YRu2Ga2 (I4/mmm) by r²SCAN => V/N 18 A^3/atom
Ba$_7$Cu$_3$H$_{17}$ (P31c) by r²SCAN => shear modulus μ 16.4 GPa, tensile modulus 42.1 GPa, Poisson's ratio 0.28, ρ 4.34 g/cm3, inverse volume compressibility 32.0 GPa, universal anisotropy index A^U 0.12
Li$_4$Sc$_3$Zr$_7$Co$_8$Cu$_3$Sn$_6$Sb$_4$ (Cm) by r²SCAN => ρ 7.44 g/cm3, ΔE vs. competing phases 74 meV atom⁻¹, cohesive energy (E$_{coh}$) 4.45 eV per atom
MgCrSe$_2$ (P4/mmm), at 600 K by r²SCAN (remark: metallic, and in good metals electrons carry most of the heat; the lattice part leaves out scattering by electrons, so may be too high) => κ$_L$ ∥ a (within one 100 nm grain) 2.5 W/m-K, lattice thermal conductivity κ$_L$ of an individual 100 nm crystallite along the b axis 2.5 W/m-K, single-grain lattice thermal conductivity κ$_l$ (c axis, 100 nm grain) 2.0 W/m-K
In$_2$GaAlS$_6$ (C2/c) by r²SCAN => effective LO phonon energy ħω_LO 34 meV
Eu3NbO6 (P21/c) by r²SCAN => convex hull distance ΔE$_{hull}$ 0.0 meV atom⁻¹, cohesive energy (E$_{coh}$) 6.25 eV per atom, ρ 7.49 g/cm3
Cu$_2$AlBSe$_4$ (I$\bar{4}$) by r²SCAN+SOC => 900 K conductivity-to-relaxation-time ratio (undoped) 8.5e-05 ×10¹⁸ per Ω m s
Sr$_3$CaSe$_4$ (Cmmm) by r²SCAN and r²SCAN+rVV10 => ion-clamped dielectric constant 4.82, ionic dielectric constant ε$_{ion}$ 5.73, refractive index 2.20, refractive index anisotropy (Δn) 0.001, R (below E$_g$) 0.140, electronic polarizability 31.3 Å³ per formula unit
CsRbLi2I4 (Imm2), +1% biaxial strain in the (100) plane by GGA-PBEsol => V/N 40 A^3/atom
MoPdCo$_2$Ge$_2$ (P4mm) by GGA-PBEsol (remark: doubtful: the average over energy may be far from the value at the Fermi level itself, and can even change the other way) => electronic density of states near the Fermi level (within about 0.4 eV) 1.050 states/eV per atom
V$_2$RuPt$_3$Si$_4$ (P$\bar{4}$m2), at 15 GPa by DFT-LDA => net spin moment 0.1 Bohr magnetons per atom
Hf$_3$Co$_2$Li$_3$ (P$\bar{6}$2m) by MS-B86bl => V/N 17 A^3/atom
Ti$_3$W(PO$_4$)$_6$ (R3), C substituting for O, site 9b at 0.18 0.72 0.83, in the growth that favours it most by r²SCAN with HSE06 band edges (remark: further charges may be stable) => formation energy ΔE$_f$ with the Fermi level at the center of the bandgap 4.62 eV
Zr$_3$ZnP (Cmcm), on the lattice of Zr3SiP by GGA-PBEsol => electronic density of states near the Fermi level (within about 0.2 eV) 0.928 states/eV per atom
TaCo$_2$B (P2$_1$/c) by r²SCAN => largest sphere-integrated spin magnetisation 1.21 μB, total energy of the lowest non-AM ordering minus that of the lowest AM ordering -11 meV per magnetic atom
Ba$_2$TmInSe$_5$ (Cmc2$_1$), at 300 K by r²SCAN+rVV10 => κ$_L$ ∥ a (within one 100 nm grain) 2.3 W/m-K, lattice thermal conductivity κ$_L$ of an individual 100 nm crystallite along the b axis 0.66 W/m-K, single-grain lattice thermal conductivity κ$_l$ (c axis, 100 nm grain) 0.94 W/m-K